{"compound": "ThTe3", "space_group": "No. 11", "method": "r2SCAN+rVV10", "volume of the conventional unit cell [Å³]": 285.7, "number of atoms in the cell": 8}
{"compound": "Au3Cu", "space_group": "No. 194", "method": "r²SCAN", "cell volume V (8 atoms) [Å³]": 129.2}
{"compound": "CaTiPb2O6", "space_group": "No. 216", "method": "r²SCAN", "conventional cell volume (40 atoms) [Å³]": 533.9}
{"compound": "rock-salt BaS", "space_group": "Fm-3m", "method": "PET-OMat (a learned potential that was trained on PBE), at its own relaxed structure and not DFT's", "unit cell volume [Å³]": 269.1, "number of formula units Z": 4, "volume per atom [Å³]": 33.64}
{"compound": "YGa2AlN4", "space_group": "No. 6", "method": "GGA-PBEsol", "cell volume [Å³]": 100.7, "number of formula units Z": 1, "volume per atom [Å³]": 12.59}
{"compound": "Cu3Au-type PdAu3", "method": "SevenNet-l3i5 (machine-learned potential)", "unit cell volume (4 atoms) [Å³]": 69.66, "volume per atom [Å³]": 17.42}
{"compound": "CaTaP2", "space_group": "No. 166", "method": "r2SCAN+SOC", "volume of the conventional unit cell (hexagonal axes, 12 atoms) [Å³]": 230.6}
{"compound": "Ge3Si", "space_group": "No. 115", "method": "Tersoff (force field)", "volume of the conventional unit cell (4 atoms) [Å³]": 87.74}
{"compound": "LaYIn2Bi4", "space_group": "No. 6", "method": "r2SCAN+rVV10", "cell volume V (Z = 1) [Å³]": 241.0}
{"compound": "CsRbZrCl6", "space_group": "No. 216", "method": "GGA-PBE", "cell volume V (36 atoms) [Å³]": 1192}
{"compound": "Pb", "space_group": "Im-3m", "method": "PET-MAD-S 1.6 (machine-learned potential)", "volume of the conventional unit cell (2 atoms) [Å³]": 62.53}
{"compound": "Li2CoBe2", "space_group": "I4/mmm", "method": "r²SCAN", "unit-cell volume [Å³]": 114.0, "number of atoms in the cell": 10}
{"compound": "NaO", "space_group": "No. 189", "method": "PET-OMat-S (machine-learned potential)", "unit cell volume (12 atoms) [Å³]": 154.0}
{"compound": "zinc-blende AlP", "space_group": "No. 216", "method": "GGA-PBE", "unit cell volume (8 atoms) [Å³]": 167.4, "volume per atom [Å³]": 20.93}
{"compound": "AlRhF6", "space_group": "No. 14", "method": "r²SCAN", "conventional cell volume [Å³]": 177.3, "number of atoms in the cell": 16}
{"compound": "HgZnS2", "space_group": "No. 8", "method": "HSE", "conventional cell volume [Å³]": 363.7, "number of atoms in the cell": 16}